Simulation summary

With DFT (LDA), we obtain for ZnWO4 (P2/c) (remark: the highest polar mode's) a Γ-point TO mode frequency of 854 cm-1. When CdS (P63mc) is measured, the zone-centre TO phonon is 235 cm⁻¹ (wurtzite, single crystal, E1). With revPBE, we obtain for wurtzite cadmium sulfide (P6$_{3}$mc, hexagonal) (remark: the highest polar mode's) a Γ-point TO mode frequency of 209 cm-1.